DFT results

Calculations on ZnTi3N2 (zinc titanium nitride) [No. 194] with r²SCAN yield a ħω_p (r²SCAN) of 2.59 eV, an electrical resistivity of a square nanowire 8 nm wide at room temperature (r2SCAN) of 75.6 μΩ-cm, a phonon contribution to the resistivity at 77 K (Ziman formula, r2SCAN meta-GGA) of 5.59 μΩ-cm, an electron transport lifetime τtr at room temperature (Drude model, r2SCAN) of 14.6 fs, a r2SCAN relative temperature coefficient of the electron-phonon resistivity, d(ln ρ)/dT, at room temperature of 0.418 % per K and a maximum-to-minimum directional resistivity ratio of 1.16.

With r²SCAN, we obtain for Ta4Nb2C5 (tantalum niobium carbide) [No. 12] a ħω_p (r²SCAN) of 3.84 eV, an electrical resistivity of a square nanowire 8 nm wide at room temperature (r2SCAN) of 45.3 μΩ-cm, a phonon contribution to the resistivity at 77 K (Ziman formula, r2SCAN meta-GGA) of 3.92 μΩ-cm, an electron transport lifetime τtr at room temperature (Drude model, r2SCAN) of 9.7 fs, a phonon-limited TCR at room temperature of 0.434 % per K and a ρ_max/ρ_min over crystal directions in r2SCAN of 1.50.

With the bands' velocities (r2SCAN, with PBEsol's spin-orbit correction), we obtain for the Pt-Ga compound Pt2Ga [No. 225] (spin-orbit: if heavy) a ħω_p (r²SCAN) of 6.87 eV.

Calculations on the Ac-Mg-Cd-Al compound AcMgCdAl2 [No. 119] (spin-orbit: if heavy) with the bands' velocities (r2SCAN, with PBEsol's spin-orbit correction) yield a ħω_p (r²SCAN) of 3.92 eV.

Calculations on V8InC4 [C2/m] with r²SCAN yield a ħω_p (r²SCAN) of 2.26 eV, an electrical resistivity of a square nanowire 8 nm wide at room temperature (r2SCAN) of 72.5 μΩ-cm, a phonon contribution to the resistivity at 77 K (Ziman formula, r2SCAN meta-GGA) of 8.62 μΩ-cm, an electron transport lifetime τtr at room temperature (Drude model, r2SCAN) of 10.0 fs, a r2SCAN relative temperature coefficient of the electron-phonon resistivity, d(ln ρ)/dT, at room temperature of 0.416 % per K and a maximum-to-minimum directional resistivity ratio of 2.25.